We ran r²SCAN+SOC on Y6NiBr10 in P-1 (remark: The undoped crystal's own electrons and holes change the coefficient by 10 μV/K or more up to 10¹⁹ per cm³ at 600 K and up to 10²⁰ at 900 K, and the second set's often at heavier doping and lower temperature too. Those values, of which some even have their sign reversed, hang on the gap, and on giving electrons and holes the same relaxation time. r2SCAN usually makes a gap too narrow. HSE06 gives these bands a gap of 0.86 eV) and found that its ratio of electrical conductivity to relaxation time along the highest-conductivity axis at 300 K without doping is 5e-05 ×10¹⁸ per Ω m s, its ratio of electrical conductivity to relaxation time along the highest-conductivity axis at 600 K without doping is 0.041 ×10¹⁸ per Ω m s, its ratio of electrical conductivity to relaxation time along the highest-conductivity axis at 900 K without doping is 0.45 ×10¹⁸ per Ω m s, its second-largest eigenvalue of the σ/τ tensor at zero doping and 300 K is 4.3e-05 ×10¹⁸ per Ω m s, its second-largest eigenvalue of the σ/τ tensor at zero doping and 600 K is 0.037 ×10¹⁸ per Ω m s and its second-largest eigenvalue of the σ/τ tensor at zero doping and 900 K is 0.43 ×10¹⁸ per Ω m s.